BaSr2MgSi2O8 (P-3m1) by r2SCAN → electron Frohlich coupling 2.86, electron polaron binding 148 meV, electron polaron mass 0.77 m_e, hole Frohlich coupling 8.06, mean longitudinal polar phonon 49 meV
SrCaHf2O6 (Imm2) by r2SCAN → electron Frohlich coupling 3.02, electron polaron binding 192 meV, electron polaron mass 1.4 m_e, hole Frohlich coupling 3.66, hole polaron binding 236 meV
LiSb3O8 (P2_1/c) by r2SCAN → electron Frohlich coupling 1.34, electron polaron binding 99 meV, electron polaron mass 0.44 m_e, hole Frohlich coupling 2.92, hole polaron binding 221 meV, hole polaron mass 3.1 m_e
HoMoO4F (P2_1/c) by r2SCAN → electron Frohlich coupling 6.32, hole Frohlich coupling 5.47, mean longitudinal polar phonon 54 meV